Computed values

formula, space group, case, theory, heat of solution of Sb [eV], heat of solution of Sb at saturation [eV], change of volume by one atom of Sb [Å³]
Zr4BN3, "Pm-3m, no. 221", isolated Sb impurity, DFT-r2SCAN, 4.58, 6.21, 26.5